{"formula": "rhombohedral Ca3Ni6RuB2", "sg": "No. 166", "xc": "r²SCAN", "volume of the conventional unit cell (hexagonal axes) [Å³]": 485.3, "number of atoms in the cell": 36}
{"formula": "tetragonal Ti3Fe4Sn", "sg": "No. 123", "xc": "GGA-PBEsol", "unit cell volume [Å³]": 103.1, "number of atoms in the cell": 8}
{"formula": "hexagonal TaNb2N3", "sg": "No. 174", "xc": "r²SCAN", "cell volume (6 atoms) [Å³]": 68.52}
{"formula": "orthorhombic TcOI2", "sg": "No. 71", "xc": "r2SCAN+rVV10", "unit cell volume (8 atoms) [Å³]": 199.3}
{"formula": "monoclinic Sr2CaCu3O6", "sg": "No. 12", "xc": "GGA-PBEsol", "volume of the conventional unit cell [Å³]": 299.0, "number of formula units Z": 2}
{"formula": "monoclinic Zr3V5Si", "sg": "No. 12", "xc": "r²SCAN", "cell volume V (36 atoms) [Å³]": 604.1}
{"formula": "rhombohedral GeSb2S4", "sg": "No. 160", "xc": "r2SCAN+rVV10", "cell volume (hexagonal axes) [Å³]": 489.1, "number of formula units Z": 3}
{"formula": "CrAg3Te4", "sg": "Imm2", "xc": "PET-OMat-S (machine-learned potential)", "cell volume V (32 atoms) [Å³]": 986.7, "volume per atom [Å³]": 30.83}
{"formula": "orthorhombic TbScSeS2", "sg": "No. 63", "xc": "r²SCAN", "unit cell volume [Å³]": 438.4, "number of atoms in the cell": 20}
{"formula": "hexagonal BaVS3", "sg": "P63/mmc", "xc": "SevenNet-0 (machine-learned potential)", "unit cell volume [Å³]": 224.6, "number of formula units Z": 2}
{"formula": "orthorhombic HfNb2O6", "sg": "No. 21", "xc": "GGA-PBE", "volume of the conventional unit cell [Å³]": 430.6, "number of atoms in the cell": 18}
{"formula": "rhombohedral AuSnAs", "sg": "No. 160", "xc": "PET-MAD-S 1.6+D3(BJ) (machine-learned potential)", "unit cell volume (hexagonal axes) [Å³]": 261.4, "number of atoms in the cell": 9}
{"formula": "monoclinic Ba15CdTi24O64", "sg": "No. 8", "xc": "r²SCAN", "unit-cell volume [Å³]": 2985, "number of atoms in the cell": 208, "volume per atom [Å³]": 14.35}
{"formula": "Cd3ZnPbSeTe4", "sg": "C222", "xc": "r²SCAN", "volume of the conventional unit cell [Å³]": 1389, "number of formula units Z": 4}
{"formula": "rhombohedral Y2Co3Ru", "sg": "No. 166", "xc": "r²SCAN", "cell volume (hexagonal axes, Z = 3) [Å³]": 292.5}
{"formula": "B2 AuMg", "xc": "r²SCAN", "unit cell volume [Å³]": 35.01, "number of atoms in the cell": 2}